At the r2SCAN+rVV10 level, layered perovskite K2NiF4 shows a unit cell volume (Z = 2) of 205.1 Å³ and a volume per atom of 14.65 Å³.

At the DFT-PBEsol level, Ti5AlSn2 in I4/mcm shows a cell volume (32 atoms) of 561.6 Å³.

According to MACE-MPA-0 (machine-learned potential), diamond cubic Si in Fd-3m has a volume of the conventional unit cell (8 atoms) of 163.4 Å³.

At the DFT-r2SCAN level, BiAmV2O8 in I-4m2 shows a unit cell volume (Z = 2) of 343.0 Å³.

According to DFT-r2SCAN, Li3Bi in R-3m has a volume of the unit cell (hexagonal axes) of 1166 Å³ and a number of atoms in the cell of 60.

At the DFT-HSE06 level, BaSr2Pb3Se4S2 in C2 shows a cell volume (24 atoms) of 723.7 Å³ and a volume per atom of 30.16 Å³.

According to DFT-r2SCAN, Cu2GeSe3 in Cmc21 has a conventional cell volume (Z = 4) of 517.4 Å³.

According to DFT (LDA), Ga2PAs in Pmc21 has a volume of the unit cell of 169.2 Å³ and a number of formula units Z of 2.

At the DFT-r2SCAN level, the Mg-Hf-Zn-Al compound MgHf3Zn2Al18 in Pmm2 shows a cell volume (Z = 1) of 395.0 Å³.

At the DFT-r2SCAN level, the Pr-Ag-Al compound PrAgAl in Pnma shows a unit cell volume (12 atoms) of 278.8 Å³.

According to DFT-r2SCAN, the zinc antimonide Zn8Sb in I4/mmm has a unit-cell volume of 290.5 Å³ and a number of formula units Z of 2.

According to DFT-PBEsol, TiPo in P63/mmc has a volume of the conventional unit cell (4 atoms) of 91.14 Å³ and a volume per atom of 22.79 Å³.

According to PET-OMAD-S (machine-learned potential), In3N2Sb in P31m has a volume of the conventional unit cell (12 atoms) of 247.7 Å³.

According to DFT-PBEsol, the rubidium scandium zinc bromide RbScZnBr6 in P312 has a conventional cell volume (Z = 1) of 303.7 Å³ and a volume per atom of 33.74 Å³.

According to r2SCAN+D3(BJ), 2H-NbSe2 in P63/mmc has a unit-cell volume of 130.2 Å³ and a number of formula units Z of 2.

At the PET-OMat-S (machine-learned potential) level, WC-type MoN in P-6m2 shows a volume of the conventional unit cell of 20.35 Å³ and a number of atoms in the cell of 2.

According to BLYP, 9R Li in R-3m has a conventional cell volume (hexagonal axes) of 175.7 Å³, a number of atoms in the cell of 9 and a volume per atom of 19.53 Å³.

At the DFT-r2SCAN level, PdSeS in Pca21 (remark: doubtful: it relaxed to a cell whose proportions differ from the given one's by over 8%) shows a unit cell volume (12 atoms) of 260.2 Å³.

According to HSE06+D3, perovskite KCoF3 has a volume of the conventional unit cell of 66.40 Å³ and a number of formula units Z of 1.

At the DFT-r2SCAN level, the barium magnesium phosphide Ba5Mg30P7 in P4/mmm shows a cell volume V of 1025 Å³ and a number of atoms in the cell of 42.

According to PET-OMat-S (machine-learned potential), BaSr3I4Br4 in Pm has a cell volume V of 427.4 Å³, a number of formula units Z of 1 and a volume per atom of 35.62 Å³.

At the DFT-r2SCAN level, the vanadium chromium germanide VCr2Ge in P42/mmc shows a unit cell volume of 101.8 Å³, a number of formula units Z of 2 and a volume per atom of 12.72 Å³.

According to PET-MAD-S 1.6 (machine-learned potential), Ca4Te3Se in Pm-3m has a unit cell volume of 248.2 Å³ and a number of formula units Z of 1.

At the DFT-r2SCAN level, Sc8Hf3TaN12 in P63/mmc shows a cell volume (Z = 2) of 541.9 Å³ and a volume per atom of 11.29 Å³.

At the DFT-r2SCAN level, ZrGeN2 in P4/mmm shows a volume of the unit cell (Z = 1) of 48.32 Å³ and a volume per atom of 12.08 Å³.

According to DFT-r2SCAN, CuAlSiSe4 in I-4 has a cell volume (Z = 2) of 318.1 Å³.

At the DFT-r2SCAN level, the lithium niobium molybdenum oxide LiNbMoO6 in R3 shows a unit-cell volume (hexagonal axes, Z = 6) of 632.9 Å³.

According to DFT-HSE06, CuAgTlAlS4 in I-4 has a volume of the unit cell of 348.9 Å³ and a number of formula units Z of 2.

According to DFT-r2SCAN, Ni2AgIn in Fm-3m has a unit cell volume of 229.2 Å³ and a number of atoms in the cell of 16.

At the DFT-r2SCAN level, antiperovskite Cr3GaN shows a volume of the conventional unit cell of 55.01 Å³, a number of formula units Z of 1 and a volume per atom of 11.00 Å³.

At the DFT (LDA) level, Mg2SeS in P4/mmm shows a unit cell volume of 74.93 Å³ and a number of formula units Z of 1.

At the SevenNet-l3i5 (machine-learned potential) level, the hafnium molybdenum niobium nitride HfMo2Nb2N5 in I4mm shows a cell volume (20 atoms) of 218.9 Å³.